Simulation summary

- copper aluminum ditelluride (space group No. 6), hole carriers: r²SCAN + spin-orbit coupling (remark: The undoped crystal's own electrons and holes change the coefficient by 10 μV/K or more up to 10¹⁸ per cm³ at 900 K, and the second set's often at heavier doping and lower temperature too. Those values hang on the gap, and on giving electrons and holes the same relaxation time. r2SCAN usually makes a gap too narrow. HSE06 gives these bands a gap of 1.30 eV) highest power factor normalised by the relaxation time at 300 K 7.2 ×10¹⁰ W/(m K² s), highest power factor normalised by the relaxation time at 600 K 26 ×10¹⁰ W/(m K² s), highest power factor normalised by the relaxation time at 900 K 51 ×10¹⁰ W/(m K² s)
- As$_{2}$TeSe$_{2}$ (space group No. 160), hole carriers: r²SCAN + spin-orbit coupling (remark: The undoped crystal's own electrons and holes change the coefficient by 10 μV/K or more up to 10¹⁸ per cm³ at 600 K and up to 10¹⁹ at 900 K, and the second set's often at heavier doping and lower temperature too. Those values, of which some even have their sign reversed, hang on the gap, and on giving electrons and holes the same relaxation time. r2SCAN usually makes a gap too narrow. HSE06 gives these bands a gap of 0.69 eV) highest power factor normalised by the relaxation time at 300 K 26 ×10¹⁰ W/(m K² s), highest power factor normalised by the relaxation time at 600 K 63 ×10¹⁰ W/(m K² s), highest power factor normalised by the relaxation time at 900 K 100 ×10¹⁰ W/(m K² s)